Computed values

| formula | symmetry | system | theory | remark | result |
|---|---|---|---|---|---|
| ZrCrSb | Pnma | -0.8% uniaxial strain along [010] | r²SCAN | - | a 6.985 Å; lattice parameter b 4.112 Å; cell parameter along the c axis 8.317 Å; calculated density 7.367 g/cm3; average nearest-neighbor distance 2.767 Å; d$_{min}$(Cr–first shell) 2.691 Å |
| PdSi–Si(110) interface, with S segregation | - | - | r²SCAN with HSE06 band edges | this method failed its lab check | n-type barrier height 0.39 eV; p-type barrier height 0.73 eV |
| Au$_6$CdY$_2$ | Fmmm | - | r²SCAN | - | rms Fermi velocity 6.52 10⁵ m/s; ω$_p$ (E ∥ a) 4.14 eV; plasma frequency along the b axis 5.32 eV; ħω_p,c 3.88 eV |
| Cr$_5$Os | P4/mmm | - | r²SCAN | - | ε″ (interband, 0.5 eV) 44; ε″ (interband, 0.75 eV) 25; ε″ (interband, 1 eV) 23; ε″ (interband, 1.25 eV) 23; ε″ (interband, 1.5 eV) 23; ε″ (interband, 2 eV) 34 |
| F$_6$LiTa | Fm$\bar{3}$m | - | HSE06+BSE | - | E$_b$ (lowest direct exciton) 4.090 eV; spectral position of the lowest-energy bright exciton 5.313 eV; refractive index at 589 nm including excitonic effects 1.505 |
| AlPd$_4$Sn$_3$Sr$_2$ | P$\bar{4}$m2 | - | r²SCAN | - | unscreened plasma energy of the conduction electrons 4.90 eV; minimum Drude plasma frequency over polarization directions 3.97 eV; energy of the lowest plasmon mode 12.06 eV; plasmonic quality factor −ε$_1$/ε$_2$ at 633 nm 0.90; percentage of solar radiation absorbed by an opaque slab 32 %; visible light transmittance of a 10 nm film 43 % |
| ErCu2Si2 | I4/mmm | (103) surface, ending in Cu over Si | r²SCAN | - | specific surface energy 1.45 J/m² |
| Ag$_3$Sc$_4$Sn | P4/mmm | - | r²SCAN | - | Sn 5p PDOS per atom integrated over occupied states 3.5; E$_F$-referenced center of mass of the occupied Sn 5p partial DOS -2.79 eV |